Calculated properties

Y-Sc-Ru compound YScRu (I4mm, tetragonal) by DFT (r2SCAN) => hull distance 51 meV/atom, cohesive energy of the solid 5.21 eV per atom, electronic density of states at the Fermi level N(E_F) 0.38 per eV per atom, bare electronic specific heat coefficient γ 2.67 mJ/(mol K²), theoretical density 5.78 g/cm³
Mg-Pd-Zn compound Mg6PdZn5 (P2/m, monoclinic) by DFT (r2SCAN) => hull distance 52 meV/atom, cohesive energy of the solid 2.01 eV per atom, electronic density of states at the Fermi level N(E_F) 0.28 per eV per atom, bare electronic specific heat coefficient γ 7.9 mJ/(mol K²), theoretical density 4.72 g/cm³
Ru-Co compound Ru2Co (P6_3/mmc, hexagonal), on the lattice of Fe2Co by PBEsol+DMFT => coefficient of the T-linear term in the electronic heat capacity 17.694 mJ/(mol K²)
Ti-Mn-Co compound Ti2MnCo3 (P6_3/mmc, hexagonal) by DFT (r2SCAN) => hull distance 174 meV/atom, cohesive energy of the solid 4.69 eV per atom, electronic density of states at the Fermi level N(E_F) 0.90 per eV per atom, bare electronic specific heat coefficient γ 12.66 mJ/(mol K²), theoretical density 7.10 g/cm³
EuPdTeO6 (P312) by DFT (r2SCAN) => hull distance 0.0 meV/atom, cohesive energy of the solid 4.41 eV per atom, electronic density of states at the Fermi level N(E_F) 0.44 per eV per atom, bare electronic specific heat coefficient γ 9.36 mJ/(mol K²), theoretical density 6.58 g/cm³, DFT+SOC formation energy -1.564 eV per atom
V-Zn-Ga compound V4ZnGa3 (Pmna, orthorhombic) by DFT (r2SCAN) => hull distance 72 meV/atom, cohesive energy of the solid 3.78 eV per atom, electronic density of states at the Fermi level N(E_F) 0.51 per eV per atom, bare electronic specific heat coefficient γ 9.52 mJ/(mol K²), theoretical density 7.13 g/cm³
Pt-Ni compound Pt3Ni7 (C2/m, monoclinic) by PBEsol+DMFT => coefficient of the T-linear term in the electronic heat capacity 111.6 mJ/(mol K²)
NiGeO3 (R-3, rhombohedral) by r2SCAN+U => phonon entropy S_ph(50 K) 2.0 J/(mol K), phonon entropy S_ph(100 K) 13.0 J/(mol K), phonon entropy S_ph(200 K) 45.5 J/(mol K), phonon entropy S_ph(298 K) 77.0 J/(mol K), phonon entropy S_ph(600 K) 149.5 J/(mol K), phonon entropy S_ph(1000 K) 209.5 J/(mol K)
glassy Al0.5Si0.5O0.7N0.7 by r2SCAN+rVV10 (remark: a learned potential made the glass) => phonon entropy S_ph (T = 300 K) 1.43 k_B per atom, vibrational zero-point energy 101 meV/atom
MgMnGe (magnesium manganese germanide) (Pnma, orthorhombic) by DFT (r2SCAN) => hull distance 36 meV/atom, cohesive energy of the solid 3.21 eV per atom, electronic density of states at the Fermi level N(E_F) 0.18 per eV per atom, bare electronic specific heat coefficient γ 1.29 mJ/(mol K²), theoretical density 4.81 g/cm³
Ir3Ga (I4/mcm) by DFT (PBEsol) => lowest optical-branch frequency at the BZ center (negative for an imaginary mode) 69.29 1/cm, directionally averaged linear coefficient of thermal expansion (CTE) at 300 K 7.465 ppm/°C, thermodynamic Grüneisen parameter γ_th at 300 K 2.403, heat capacity at constant pressure (300 K) 99.08 J/(mol K), absolute entropy at 298.15 K 146.80 J/(mol K)
LaGdPd2P2O2 (P4mm, tetragonal) by DFT (r2SCAN) => hull distance 55 meV/atom, cohesive energy of the solid 5.63 eV per atom, electronic density of states at the Fermi level N(E_F) 0.33 per eV per atom, bare electronic specific heat coefficient γ 6.24 mJ/(mol K²), theoretical density 7.30 g/cm³